DFT results

We ran r2SCAN on Li₄(OH)₃Cl [P2₁/m] and found that its dimensionless Fröhlich coupling strength for electrons is 2.61, its e⁻ polaron binding energy is 182 meV, its electron polaron mass is 1.0 m_0, its dimensionless Fröhlich hole–phonon coupling constant is 9.56 and its average ħω_LO is 67 meV.
We ran r2SCAN on LiPN2 [I-42d] and found that its dimensionless Fröhlich coupling strength for electrons is 1.03, its e⁻ polaron binding energy is 115 meV, its electron polaron mass is 0.54 m_0, its dimensionless Fröhlich hole–phonon coupling constant is 1.78, its hole polaron stabilization energy is 202 meV and its polaron mass for holes is 1.9 m_0.
We ran r2SCAN on titanite-type CaGe₂O₅ [C2/c] and found that its dimensionless Fröhlich coupling strength for electrons is 1.66, its e⁻ polaron binding energy is 119 meV, its electron polaron mass is 0.49 m_0, its dimensionless Fröhlich hole–phonon coupling constant is 4.96, its hole polaron stabilization energy is 379 meV and its average ħω_LO is 70 meV.
We ran r2SCAN on ZnO [P63mc] and found that its dimensionless Fröhlich coupling strength for electrons is 0.713, its e⁻ polaron binding energy is 50 meV, its electron polaron mass is 0.22 m_0, its dimensionless Fröhlich hole–phonon coupling constant is 2.11, its hole polaron stabilization energy is 151 meV and its polaron mass for holes is 2.9 m_0.
We ran r2SCAN on La₃InS₆ [P2₁2₁2] and found that its dimensionless Fröhlich coupling strength for electrons is 1.55, its e⁻ polaron binding energy is 53 meV, its electron polaron mass is 0.89 m_0, its dimensionless Fröhlich hole–phonon coupling constant is 2.16, its hole polaron stabilization energy is 74 meV and its polaron mass for holes is 1.9 m_0.
When WMo₂Te₆ [P6̄m2] is calculated with r²SCAN+rVV10 and r²SCAN, the dimensionless Fröhlich coupling strength for electrons is 0.065, the e⁻ polaron binding energy is 1.9 meV, the electron polaron mass is 0.54 m_0 and the average ħω_LO is 30 meV.
When LiSrAlF₆ (lithium strontium aluminum fluoride) [P3̄1c] is calculated with r2SCAN, the dimensionless Fröhlich coupling strength for electrons is 4.81, the e⁻ polaron binding energy is 253 meV, the electron polaron mass is 2.1 m_0, the dimensionless Fröhlich hole–phonon coupling constant is 22.0 and the average ħω_LO is 49 meV.
We ran r2SCAN on CaMg₅Se₆ [C2/m] and found that its dimensionless Fröhlich coupling strength for electrons is 1.40, its e⁻ polaron binding energy is 52 meV, its electron polaron mass is 0.47 m_0, its dimensionless Fröhlich hole–phonon coupling constant is 2.19 and its hole polaron stabilization energy is 82 meV.